Calculated properties

Formula	Space group	System	Method	Remark	Result
CoNiSi₄	I4₁/amd	-	r2SCAN	-	average volume per atom 12.6 A^3/atom
RaSrTi2O6	P4/mmm	-	r2SCANh	-	theoretical energy band gap 3.03 eV
K₃RhF₆	C2/m	-	HSE06	-	theoretical energy band gap 4.72 eV
VBr2	P-3m1	at 600 K	r2SCAN+U+rVV10	-	median MFP of heat-carrying phonons 17 nm; median group speed of heat-conducting phonon modes 2.1 km s⁻¹; median τ of heat-carrying phonons 6.7 ps
NbIr₃ (111) [Pm3̄m]/Ru (0001) [P6₃/mmc] stack	-	-	r2SCAN+rVV10	-	separation work 6.05 J m-2; d_min (film–substrate) 2.67 Å; contact potential Vc 0.273 eV
α-CaF₂	-	vacancy–O defect pair (V_F–O_F)	HSE06	the host may rearrange around O_F–v_F(+2); the host may rearrange around O_F(+1)	pair binding energy for O_F[1+] + V_F[1+] → (O_F-V_F)[2+] (isolated defects minus complex) -0.36 eV
Zr2Co2Ge	C2/c	-	r2SCAN	-	magnetic moment 0.00 μB/atom
BaRhSb	P2₁3	-	r2SCAN+rVV10	-	Re εr at 633 nm wavelength 0.46; ε2 at 633 nm 19
Hf₆Ge	Cm	-	PET-MAD, harmonic, on a structure that the potential relaxed and DFT didn't	-	lowest Γ-point optical phonon frequency from a machine-learned potential (negative if imaginary) -12 1/cm; highest Γ-point phonon frequency without LO-TO splitting (machine-learning potential) 220 1/cm; MLIP-predicted frequency of the softest cell-doubling mode (negative for an unstable mode) -30 1/cm; largest imaginary phonon frequency from a machine-learning potential (given as negative, 0 if none) -30 1/cm; MLIP maximum phonon frequency 221 1/cm
Fe2Pd9Te	P4/mmm	-	r2SCAN	-	largest local spin moment inside an integration sphere 3.60 Bohr magnetons
Cs2AgIrF6	Fm-3m	-	r2SCAN	-	electric field gradient Vzz at Cs 0.00 ×10²¹ V/m²; electric field gradient Vzz at Ag 0.00 ×10²¹ V/m²; electric field gradient Vzz at Ir 0.00 ×10²¹ V/m²; electric field gradient Vzz at F 16.8 ×10²¹ V/m²; ηQ(F) 0.00
Ge₃Pb₆C	R3m	-	PET-OMAD-S (machine-learned potential)	-	formation energy from the elements 0.60 eV atom⁻¹